Simulation summary

Cs₂O₂ (cesium oxide) (space group Immm, No. 71) by HSE06 → calculated electronic band gap 3.22 eV
chalcopyrite-ordered GaAs₀.₅Sb₀.₅(110) surface, thickness t = 6.3 Å by evGW0@r²SCAN → calculated electronic band gap 1.11 eV; vs lab value: bulk GaAs0.5Sb0.5 (alloy, F-43m): band gap 0.81 eV
NbNi₂Zn₃ intermetallic (space group P4/mmm, No. 123), (110)-oriented surface, thickness t = 8.1 Å by HSE06 → calculated electronic band gap 0.00 eV
Nb₂PtPd₃ intermetallic (space group Pmm2, No. 25), +1.5% equibiaxial strain in (100) by PBEsol → calculated electronic band gap 0.00 eV
RbK₂InCl₄ (rubidium potassium indium chloride) (space group P2/m, No. 10), +0.75% equibiaxial strain in (001) by HISS → calculated electronic band gap 4.59 eV
Pb₂MgSSe₂ (space group Imm2, No. 44), +1.5% strain along [100], no Poisson relaxation by HSE06 → calculated electronic band gap 1.12 eV
NiNb₂N₄ (nickel niobium nitride) (space group Fd3̄m, No. 227) by r2SCAN → calculated electronic band gap 0.00 eV
Ba₂O(OH)₂ (space group C2/m, No. 12) by HSE06 → calculated electronic band gap 4.36 eV
Al₄B₃P₇ (space group Imm2, No. 44), in the unit cell of Al₄B₃As₇ by r2SCAN → calculated electronic band gap 1.33 eV
γ-InSe (space group R3m, No. 160) by HSE06+D3(BJ) → calculated electronic band gap 1.15 eV; vs lab value: band gap 1.25 eV (γ, single crystal, 298 K, PL peak energy, exfoliated multilayer flake about 20 nm thick, photoluminescence)
MnFe₅Al₆ intermetallic (space group P4/mmm, No. 123) by LAK → calculated electronic band gap 0.00 eV
Cs₂NaGdI₆ (cesium sodium gadolinium iodide) (space group Fm3̄m, No. 225) by HSE06 → calculated electronic band gap 3.95 eV